Computed values

With r2SCAN+rVV10 and r2SCAN, we obtain for 3R-MoSe2 a strongest infrared line of 287 cm-1, a strongest infrared line's intensity of 83.2 km/mol, a total infrared intensity of 93.6 km/mol and a highest polar longitudinal frequency of 354 cm-1.
With r²SCAN, we obtain for B2BaGa2O7 (Cmcm) a strongest infrared line of 1332 cm-1, a strongest infrared line's intensity of 2589 km/mol, a total infrared intensity of 8837 km/mol and a highest polar longitudinal frequency of 1442 cm-1.